Simulation summary

Crystal	Symmetry	Theory	Unit cell volume (3 atoms) [Å³]
CuI2	P4/mmm	PBE+D3(BJ)	112.2